Calculated properties

Within r2SCAN+rVV10, C5H9N5S (space group No. 14) is found to have a minimum H–N interatomic distance of 1.01 angstrom, a minimum C–H interatomic distance of 1.09 angstrom, a minimum C–N interatomic distance of 1.32 angstrom, a shortest C–C bond length of 1.40 angstrom and a minimum C–S interatomic distance of 1.77 angstrom. C2H8Br3CuNO (space group No. 2) was studied in r2SCAN+rVV10, where its minimum H–O interatomic distance equals 0.98 angstrom, its minimum N–H interatomic distance equals 1.03 angstrom, its minimum H–C interatomic distance equals 1.09 angstrom, its minimum H–Br interatomic distance equals 2.32 angstrom and its minimum Cu–Br interatomic distance equals 2.41 angstrom. Within r²SCAN, Na3Sc2Se6Y (space group No. 12) is found to have a minimum Sc–Se interatomic distance of 2.74 angstrom, a minimum Y–Se interatomic distance of 2.84 angstrom and a minimum Na–Se interatomic distance of 2.93 angstrom. MnSiTa (space group No. 38) was studied in r²SCAN, where its minimum Mn–Si interatomic distance equals 2.38 angstrom and its minimum Ta–Si interatomic distance equals 2.62 angstrom.